Simulation summary

compound & symmetry & method & result \\
\hline
La4PtAg3 & P4/mmm, no. 123 & r2SCAN & La 5d contribution to N(EF) in states per eV per La atom 1.13; La 4f contribution to N(EF) in states per eV per La atom 0.13; Pt 5d contribution to N(EF) in states per eV per Pt atom 0.25; Ag 4d contribution to N(EF) in states per eV per Ag atom 0.073 \\
MgPdInSn & P3m1, no. 156 & r2SCAN & Pd 4d contribution to N(EF) in states per eV per Pd atom 0.17; In 5s contribution to N(EF) in states per eV per In atom 0.060; In 5p contribution to N(EF) in states per eV per In atom 0.34; Sn 5s contribution to N(EF) in states per eV per Sn atom 0.040; Sn 5p contribution to N(EF) in states per eV per Sn atom 0.53 \\
Ca2Pd3AgAl4 & P-4m2, no. 115 & r2SCAN & Ca 3d contribution to N(EF) in states per eV per Ca atom 0.46; Pd 4d contribution to N(EF) in states per eV per Pd atom 0.20; Ag 4d contribution to N(EF) in states per eV per Ag atom 0.069; Al 3p contribution to N(EF) in states per eV per Al atom 0.60 \\
CuAg4In & P4/mmm & r2SCAN & Cu 3d contribution to N(EF) in states per eV per Cu atom 0.091; Ag 4d contribution to N(EF) in states per eV per Ag atom 0.048; In 5s contribution to N(EF) in states per eV per In atom 0.11; In 5p contribution to N(EF) in states per eV per In atom 0.39 \\